Compound; Symmetry; Method; Result
In2TiAlSbAs3; #8; MACE-MPA-0 (machine-learned potential); "volume of the unit cell (Z = 2) 451.6 Å³; volume per atom 28.23 Å³"
TeSe5; C2; LDA; "volume of the unit cell 291.8 Å³; number of formula units Z 2; volume per atom 24.32 Å³"